Calculated properties

According to DFT-r2SCAN, Ag3NSeO3 in No. 161 has a volume of the unit cell (hexagonal axes) of 716.6 Å³, a number of atoms in the cell of 48 and a volume per atom of 14.93 Å³.

At the r2SCAN+U level, Fe3Mn3Li4Sb2O16 in No. 1 shows a volume of the unit cell (Z = 1) of 293.7 Å³ and a volume per atom of 10.49 Å³.

At the r2SCAN+D4 level, HgO in No. 15 shows a volume of the unit cell (Z = 4) of 134.9 Å³.

According to HSEsol, NbS3-I has a volume of the unit cell of 307.7 Å³ and a number of atoms in the cell of 16.

According to TM, Ir5Cr in No. 189 has a volume of the unit cell (6 atoms) of 81.79 Å³ and a volume per atom of 13.63 Å³.

At the PET-OMat-S (machine-learned potential) level, GaYSc2N4 in No. 160 shows a volume of the unit cell (hexagonal axes, Z = 3) of 284.8 Å³.

According to r2SCAN+rVV10, Mg2CdSe3 in Cmc21 has a volume of the unit cell of 641.8 Å³, a number of formula units Z of 4 and a volume per atom of 26.74 Å³.

According to DFT-PBEsol, Ga3In4P5Sb2 in No. 160 has a volume of the unit cell (hexagonal axes, 42 atoms) of 865.4 Å³.

According to r2SCAN+rVV10, Sn2AuSe4 in No. 166 has a volume of the unit cell (hexagonal axes) of 566.8 Å³ and a number of atoms in the cell of 21.

At the DFT-PBEsol level, Lu2CsCAs in No. 99 shows a volume of the unit cell of 158.3 Å³ and a number of formula units Z of 1.

At the BEEF-vdW level, Rh6ZrHf in No. 123 shows a volume of the unit cell of 124.7 Å³, a number of atoms in the cell of 8 and a volume per atom of 15.58 Å³.

According to MACE-MPA-0 (machine-learned potential), Ru2ZrSiGe in No. 107 has a volume of the unit cell of 164.8 Å³, a number of atoms in the cell of 10 and a volume per atom of 16.48 Å³.

At the r2SCAN+U level, WAs2O7 in No. 1 shows a volume of the unit cell of 571.2 Å³, a number of formula units Z of 4 and a volume per atom of 14.28 Å³.

According to MACE-MPA-0 (machine-learned potential), Ir9Co2Rh in No. 123 has a volume of the unit cell (12 atoms) of 167.1 Å³.

At the DFT-r2SCAN level, Tl2Zr3B4 in No. 187 shows a volume of the unit cell (9 atoms) of 134.5 Å³.

According to DFT-r2SCAN, Sc2Fe3Al in P63/mmc has a volume of the unit cell (Z = 2) of 183.4 Å³ and a volume per atom of 15.28 Å³.

According to TM, TiGe2O6 in No. 162 has a volume of the unit cell (Z = 1) of 87.48 Å³.

At the DFT-r2SCAN level, In4Ga3As4Sb3 in No. 160 shows a volume of the unit cell (hexagonal axes, 42 atoms) of 1204 Å³.

According to DFT (LDA), InGaSe2 in P63mc has a volume of the unit cell of 205.1 Å³, a number of formula units Z of 2 and a volume per atom of 25.63 Å³.

According to DFT-PBEsol, Nb2CN in No. 166 has a volume of the unit cell (hexagonal axes) of 258.2 Å³ and a number of atoms in the cell of 24.

At the DFT (LDA) level, B3 BeSe shows a volume of the unit cell of 131.2 Å³ and a number of formula units Z of 4.

At the SCAN level, Co3Mn2Ge in No. 164 shows a volume of the unit cell (6 atoms) of 68.11 Å³ and a volume per atom of 11.35 Å³.

According to optB86b-vdW, Sb2S2Te in R-3m has a volume of the unit cell (hexagonal axes, 15 atoms) of 402.9 Å³.

At the DFT-PBEsol level, PbAu4Ca5 in No. 123 shows a volume of the unit cell (Z = 1) of 239.8 Å³ and a volume per atom of 23.98 Å³.

According to HSE12, C15 Co2Zr in No. 227 has a volume of the unit cell (24 atoms) of 316.4 Å³.

According to DFT-HSE06, CdZn3Se4 in P-43m has a volume of the unit cell (8 atoms) of 196.1 Å³ and a volume per atom of 24.51 Å³.

According to r2SCAN+rVV10, Bi16Al31PdP16 in No. 5 has a volume of the unit cell (128 atoms) of 3236 Å³ and a volume per atom of 25.28 Å³.

At the r2SCAN+D4 level, Sc3Ta2S10 in C2/m shows a volume of the unit cell (Z = 4) of 1294 Å³ and a volume per atom of 21.57 Å³.

At the MACE-MPA-0 (machine-learned potential) level, Sn3Ba4Ge9 in No. 8 shows a volume of the unit cell of 865.7 Å³ and a number of atoms in the cell of 32.

According to DFT-r2SCAN, Co3Si in Fm-3m has a volume of the unit cell of 170.2 Å³ and a number of formula units Z of 4.

According to r2SCAN+rVV10, YLiSe2 in No. 156 has a volume of the unit cell (Z = 1) of 99.80 Å³ and a volume per atom of 24.95 Å³.

At the DFT-r2SCAN level, AlMgY in No. 189 shows a volume of the unit cell (9 atoms) of 210.3 Å³ and a volume per atom of 23.36 Å³.